DFT results

crystal & symmetry & functional & remark & result \\
\hline
V$_{8}$MgO$_{20}$ & Pm & r²SCAN+U+rVV10 & - & bulk over shear modulus 1.60; longitudinal sound speed 5.49 km/s; transverse sound speed 3.20 km/s; mean sound speed 3.55 km/s; Debye temperature 459 K; minimum lattice thermal conductivity 1.2 W/(m K) \\
AgPtPd$_{2}$ & Cmmm & PBEsol with spin–orbit coupling & - & highest phonon energy 29 meV \\
Ag$_{2}$As$_{3}$Se$_{6}$ & C2/m & r2SCAN & - & absorption of a small sphere in water (400 to 700 nm) 5.7 μm²/μm³; absorption of a small sphere in water (700 to 1350 nm) 2.5 μm²/μm³ \\
TiAl$_{3}$ (001)/NaBr (100) & - & r²SCAN+rVV10 & this method failed a lab check: work of separation & work of separation 0.36 J/m² \\